r²SCAN predicts that SmFe4P12 in Im-3 has a nearest neighbours (Fe–P) of 2.24 Å and a nearest neighbours (Sm–P) of 2.98 Å.